Computed values

rhombohedral InCmSe2 [R-3m] / r²SCAN+rVV10 / cell volume V (hexagonal axes, 12 atoms) 349.7 Å³ / volume per atom 29.14 Å³
LaSbS2F2 [Pmn21] / HSE06+D3(BJ) / cell volume V (12 atoms) 220.0 Å³
rhombohedral Al2AsGa2P3 [R3m] / PET-OMat-S (machine-learned potential) / cell volume V (hexagonal axes) 516.9 Å³ / number of formula units Z 3
monoclinic CaSb2Zr [Cm] / SG4 / cell volume V 219.6 Å³ / number of formula units Z 2
rhombohedral Rb4Sb2Zn [R-3m] / PET-OMAD-S (machine-learned potential) / cell volume V (hexagonal axes, Z = 3) 962.2 Å³
tetragonal InKSe2 [I-42d] / HSEsol / cell volume V 510.7 Å³ / number of formula units Z 4
tetragonal C2Ca3In2Zr3 [P-4m2] / MACE-MPA-0 (machine-learned potential) / cell volume V 214.8 Å³ / number of atoms in the cell 10
hexagonal Ac3Si [P63/mmc] / PBEsol / cell volume V 259.9 Å³ / number of formula units Z 2
c-indium(III) oxide / r2SCAN / cell volume V (80 atoms) 1048 Å³
trigonal SSeZn2 [P3m1] / SG4 / cell volume V 83.08 Å³ / number of formula units Z 1 / volume per atom 20.77 Å³
HfGeSi2O8 [P3m1] / PBEsol / cell volume V (12 atoms) 248.7 Å³
rhombohedral Al3Na [R-3m] / r2SCAN / cell volume V (hexagonal axes, 36 atoms) 726.1 Å³
simple cubic bismuth / PBE / cell volume V (1 atom) 34.97 Å³
Cu3Au-type Cu3Pd / MEAM (force field) / cell volume V (4 atoms) 48.19 Å³
CdMnTe2 [Pmc21] / r²SCAN+rVV10 / cell volume V (Z = 2) 261.4 Å³
rhombohedral C5LuTi4 [R-3m] / r2SCAN / cell volume V (hexagonal axes) 326.4 Å³ / number of atoms in the cell 30
monoclinic NiPdRu2Si8 [P2/m] / PBEsol / cell volume V 175.1 Å³ / number of atoms in the cell 12
monoclinic Ag2PdPtRh2 [C2/m] / r²SCAN+rVV10 / cell volume V (Z = 4) 361.0 Å³ / volume per atom 15.04 Å³
orthorhombic NbO8Ti3 [C222] / PBE / cell volume V 290.2 Å³ / number of formula units Z 2 / volume per atom 12.09 Å³
monoclinic Bi2NpRb2S6 [C2/m] / r²SCAN+rVV10 / cell volume V 665.9 Å³ / number of formula units Z 2
monoclinic AgTa [C2/m] / r2SCAN / cell volume V (4 atoms) 69.14 Å³ / volume per atom 17.28 Å³
rhombohedral CdSe7Zn6 [R3m] / PBEsol / cell volume V (hexagonal axes, Z = 3) 971.1 Å³ / volume per atom 23.12 Å³
monoclinic C9O17S [Cm] / r²SCAN+D3 / cell volume V (54 atoms) 824.0 Å³ / volume per atom 15.26 Å³
TiMnSb [P4/nmm] / r2SCAN / cell volume V (6 atoms) 110.8 Å³